{"compound": "hexagonal Au4 K3 Te4", "space_group": "P6₃/mmc", "method": "r2SCAN meta-GGA", "volume of the conventional unit cell (22 atoms) [Å³]": 750.4}
{"compound": "orthorhombic Fe1 Ga2 Ru3", "space_group": "Amm2", "method": "PET-OMat-S (machine-learned potential)", "volume of the conventional unit cell [Å³]": 163.0, "number of atoms in the cell": 12}
{"compound": "CuInTe2", "space_group": "I-42d", "method": "CHGNet 0.3.0 (machine-learned potential)", "volume of the conventional unit cell (16 atoms) [Å³]": 498.8}
{"compound": "orthorhombic Al3 Ce2 Sn3", "space_group": "Pmmm", "method": "r2SCAN meta-GGA", "volume of the conventional unit cell [Å³]": 187.3, "number of formula units Z": 1}
{"compound": "tetragonal Hf3 Mo1 Ru2", "space_group": "P4/mmm", "method": "TM", "volume of the conventional unit cell (Z = 1) [Å³]": 102.3}
{"compound": "tetragonal Au2 Sn2 Sr1", "space_group": "P4/nmm", "method": "PET-OMAD-S (machine-learned potential)", "volume of the conventional unit cell (Z = 2) [Å³]": 245.3}
{"compound": "tetragonal ordered Cd₀.₂Hg₀.₈S", "space_group": "I4̄", "method": "Stillinger-Weber (force field)", "volume of the conventional unit cell (20 atoms) [Å³]": 501.4}
{"compound": "Li2GeSe3", "space_group": "Cmc21", "method": "r2SCAN meta-GGA", "volume of the conventional unit cell [Å³]": 574.1, "number of formula units Z": 4}
{"compound": "double perovskite Cs₂NaYCl₆", "method": "DFT (PBE)", "volume of the conventional unit cell (40 atoms) [Å³]": 1294}
{"compound": "3R-MoS₂", "space_group": "R3m", "method": "rev-vdW-DF2", "volume of the conventional unit cell (hexagonal axes, Z = 3) [Å³]": 160.0, "volume per atom [Å³]": 17.78}
{"compound": "rhombohedral Ca1 O6 W1 Zn2", "space_group": "R3", "method": "WC", "volume of the conventional unit cell (hexagonal axes) [Å³]": 354.7, "number of formula units Z": 3}
{"compound": "monoclinic Mg1 Pt1 Sc1", "space_group": "P2₁/m", "method": "r2SCAN meta-GGA", "volume of the conventional unit cell (Z = 2) [Å³]": 111.8, "volume per atom [Å³]": 18.63}
{"compound": "orthorhombic Cr1 Ir3 Ru2", "space_group": "Amm2", "method": "MACE-MPA-0 (machine-learned potential)", "volume of the conventional unit cell (12 atoms) [Å³]": 166.4}
{"compound": "monoclinic F5 Rb1 Xe1", "space_group": "Cm", "method": "r2SCAN meta-GGA", "volume of the conventional unit cell (Z = 2) [Å³]": 260.0}
{"compound": "monoclinic Al1 Ba1 N3 Si1", "space_group": "P2₁", "method": "PET-MAD-S 1.6 (machine-learned potential)", "volume of the conventional unit cell [Å³]": 152.7, "number of atoms in the cell": 12}
{"compound": "tetragonal Cd1 Se3 Zn2", "space_group": "I4̄m2", "method": "DFT (PBEsol)", "volume of the conventional unit cell (Z = 2) [Å³]": 290.9}
{"compound": "ScGa2AlN4", "space_group": "P3m1", "method": "DFT (PBEsol)", "volume of the conventional unit cell [Å³]": 94.66, "number of formula units Z": 1}
{"compound": "rhombohedral ordered Mg₀.₅Cd₀.₅S", "space_group": "R3m", "method": "r2SCAN meta-GGA", "volume of the conventional unit cell (hexagonal axes) [Å³]": 288.1, "number of atoms in the cell": 12}
{"compound": "trigonal ordered Ga₀.₆₂₅Al₀.₃₇₅Se₀.₆₂₅S₀.₃₇₅", "space_group": "P3m1", "method": "rev-vdW-DF2", "volume of the conventional unit cell [Å³]": 380.1, "number of atoms in the cell": 16}
{"compound": "trigonal Au3 Mg2 Sb1", "space_group": "P3̄m1", "method": "r2SCAN meta-GGA", "volume of the conventional unit cell [Å³]": 116.7, "number of formula units Z": 1}
{"compound": "orthorhombic Mg2 O4 Ti1", "space_group": "Imma", "method": "rigid-ion Morse (force field)", "volume of the conventional unit cell [Å³]": 614.1, "number of formula units Z": 8, "volume per atom [Å³]": 10.97}
{"compound": "orthorhombic C1 Ge1 Si1 Sn1", "space_group": "Pmm2", "method": "MACE-MPA-0 (machine-learned potential)", "volume of the conventional unit cell (8 atoms) [Å³]": 150.3}
{"compound": "orthorhombic C2 Lu1 Ni1", "space_group": "Amm2", "method": "B3LYP", "volume of the conventional unit cell [Å³]": 95.04, "number of formula units Z": 2}
{"compound": "tetragonal Pd1 Sn3 Sr1", "space_group": "I4mm", "method": "r2SCAN+rVV10", "volume of the conventional unit cell [Å³]": 259.4, "number of atoms in the cell": 10}
{"compound": "cubic Ag1 In1 Li2", "space_group": "Fm3̄m", "method": "PET-OMAD-S (machine-learned potential)", "volume of the conventional unit cell [Å³]": 261.5, "number of atoms in the cell": 16}
{"compound": "rhombohedral B₄C", "method": "r2SCANh", "volume of the conventional unit cell (hexagonal axes) [Å³]": 330.3, "number of formula units Z": 9}
{"compound": "orthorhombic Mn1 V1", "space_group": "Imma", "method": "DFT (PBEsol)", "volume of the conventional unit cell [Å³]": 91.66, "number of atoms in the cell": 8}
{"compound": "Cu2Se", "space_group": "Pn-3m", "method": "PET-MAD-S 1.6 (machine-learned potential)", "volume of the conventional unit cell (6 atoms) [Å³]": 139.1}
{"compound": "tetragonal Ge4 Hf4 Mo1 Ta1 Zr2", "space_group": "I4mm", "method": "PET-OMAD-S (machine-learned potential)", "volume of the conventional unit cell [Å³]": 439.8, "number of formula units Z": 2, "volume per atom [Å³]": 18.32}
{"compound": "tetragonal Co9 Ni1 Ta2", "space_group": "P4/mmm", "method": "r2SCAN meta-GGA", "volume of the conventional unit cell (12 atoms) [Å³]": 138.8}
{"compound": "trigonal N4 Sn3", "space_group": "P31c", "method": "MACE-MPA-0 (machine-learned potential)", "volume of the conventional unit cell [Å³]": 483.7, "number of formula units Z": 4}
{"compound": "monoclinic Cu3 Ga3 Se2 Te4", "space_group": "C2", "method": "r2SCAN+rVV10", "volume of the conventional unit cell (48 atoms) [Å³]": 1202}